Computed values

[MS-PBEl] ZnTiF₆ (Fm3̄m, cubic): unit cell volume (Z = 4) = 485.7 Å³
[PBE+D3(BJ)] MgGeN₂ (P3m1, trigonal): unit cell volume = 47.97 Å³, number of atoms in the cell = 4, volume per atom = 11.99 Å³
[r2SCAN+rVV10] Cu3Ga2P4 (Cmcm): unit cell volume (Z = 12) = 1811 Å³
[r2SCAN+U] MnTi₆TeO₁₆ (Cmm2, orthorhombic): unit cell volume (Z = 2) = 517.4 Å³, volume per atom = 10.78 Å³
[PET-MAD-S 1.6 (machine-learned potential)] FeSi-type RuSi: unit cell volume (Z = 4) = 104.9 Å³
[DFT (PBE)] Cs2KInSb2 (Ibam): unit cell volume (Z = 4) = 1080 Å³
[DFT (PBEsol)] Hg3S2Se (C2/c): unit cell volume = 593.0 Å³, number of atoms in the cell = 24
[MACE-MPA-0 (machine-learned potential)] α-GaHO2 (Pnma): unit cell volume = 136.5 Å³, number of atoms in the cell = 16
[r2SCAN+U] K₄CuSi₂O₇ (P1̄, triclinic): unit cell volume (Z = 1) = 233.8 Å³
[mBEEF] Sr₂Ru₄Si₂AsP (Amm2, orthorhombic): unit cell volume (20 atoms) = 366.9 Å³, volume per atom = 18.35 Å³
[DFT (PBEsol)] bcc W: unit cell volume (2 atoms) = 31.40 Å³
[r2SCAN meta-GGA] LiRaPO₄ (P31c, trigonal): unit cell volume = 206.4 Å³, number of atoms in the cell = 14
[optB88-vdW] LiRh₂As (Fm3̄m, cubic): unit cell volume = 210.2 Å³, number of atoms in the cell = 16, volume per atom = 13.14 Å³
[DFT (PBEsol)] ZrTiPd (P4/nmm, tetragonal): unit cell volume = 104.9 Å³, number of atoms in the cell = 6, volume per atom = 17.48 Å³
[r2SCAN meta-GGA] TbPdCuP2 (I-4m2): unit cell volume = 158.5 Å³, number of formula units Z = 2
[r2SCAN meta-GGA] ordered Si₀.₅Ge₀.₅O₂ (P2₁, monoclinic): unit cell volume (12 atoms) = 184.4 Å³, volume per atom = 15.37 Å³
[DFT (PBE)] Ti2ZnO (P63/mmc): unit cell volume (Z = 2) = 105.1 Å³
[MACE-MPA-0 (machine-learned potential)] hexagonal ZrRuP: unit cell volume = 138.3 Å³, number of atoms in the cell = 9
[RPBE] Pb₂ZrTiO₆ (P4/mmm, tetragonal): unit cell volume (10 atoms) = 139.3 Å³
[rVV10] WSeTe (P63mc): unit cell volume (Z = 2) = 143.0 Å³, volume per atom = 23.83 Å³
[r2SCAN meta-GGA] Ag₂Pt₂Ti₂O₉ (P3̄c1, trigonal): unit cell volume (30 atoms) = 363.0 Å³
[r2SCAN meta-GGA] MgCrN₂ (C2/c, monoclinic): unit cell volume (16 atoms) = 149.1 Å³
[MACE-MPA-0 (machine-learned potential)] Zr₄Ir₄Cu₄AlGa₃ (P4̄3m, cubic): unit cell volume = 253.7 Å³, number of formula units Z = 1
[r2SCAN+SOC] Zn5S4Te (R3m): unit cell volume (hexagonal axes) = 637.4 Å³, number of formula units Z = 3
[r2SCAN meta-GGA] LaRuC2 (Cmcm): unit cell volume = 229.3 Å³, number of atoms in the cell = 16
[PET-OMAD-S (machine-learned potential)] InGa₄P₅ (I4̄, tetragonal): unit cell volume = 421.4 Å³, number of formula units Z = 2
[PET-MAD-S 1.6 (machine-learned potential)] Al₂Ga₃N₃As₂ (C2, monoclinic): unit cell volume = 297.3 Å³, number of atoms in the cell = 20, volume per atom = 14.87 Å³
[DFT (PBEsol)] Ge₂Sn₃ (R3m, rhombohedral): unit cell volume (hexagonal axes) = 896.6 Å³, number of formula units Z = 6
[optB88-vdW] SiGe₂C (P4̄m2, tetragonal): unit cell volume = 68.53 Å³, number of atoms in the cell = 4
[PET-OMAD-S (machine-learned potential)] B2 ScRu: unit cell volume (2 atoms) = 31.68 Å³, volume per atom = 15.84 Å³
[r2SCAN meta-GGA] In₂ZrN₂S₂ (P6̄m2, hexagonal): unit cell volume (Z = 1) = 125.0 Å³, volume per atom = 17.86 Å³
[PET-OMat-S (machine-learned potential)] RbCrVCl₆ (P312, trigonal): unit cell volume = 258.7 Å³, number of formula units Z = 1